Q: What does DFT-r2SCAN give for an orthorhombic yttrium nickelate perovskite(010) slab?
A: The surface energy is 1.5 J/m^2.

Q: What does DFT-r2SCAN give for the (110) surface of ZnGeAsP (I212121)?
A: The surface energy is 0.8 J/m^2.

Task: estimate the DFT-r2SCAN result for a FeCoB8(111) slab (No. 31).
Answer: surface energy 2.0 J/m^2

Q: What does r²SCAN+rVV10 give for a KNdGeS4(001) slab (No. 4)?
A: The surface energy is 0.2 J/m^2.

Q: What does DFT-r2SCAN give for an Ag4(SO4)Te(210) slab (No. 198)?
A: The surface energy is 0.4 J/m^2.

Q: What does DFT-r2SCAN give for the (100) surface of LaAg2SnGe (I4mm) (8.8 Å film)?
A: The surface energy is 1.1 J/m^2.

Task: estimate the DFT-r2SCAN result for the (001) surface of Li3La5Ti6Nb2O26 (P2) (another cut) (remark: may be polar).
Answer: surface energy 1.3 J/m^2

Q: What does DFT-r2SCAN give for the (010) surface of Bi2Mg16Cd7Te23 (P1) (remark: may be polar)?
A: The surface energy is 0.3 J/m^2.

Q: What does DFT-r2SCAN give for an Ag3Au3In(11-20) slab (No. 176)?
A: The surface energy is 0.9 J/m^2.

Q: What does DFT-r2SCAN give for a Hf2GaAl(211) slab (No. 38)?
A: The surface energy is 1.9 J/m^2.

Q: What does DFT-r2SCAN give for a CaIrZn(010) slab (No. 63)?
A: The surface energy is 1.2 J/m^2.

Q: What does PBEsol+D3(BJ) give for an AgCd2GaSe4(010) slab (No. 8) (6.3 Å thick film) (remark: doubtful: it includes the strain energy of another functional's geometry)?
A: The surface energy is 0.6 J/m^2.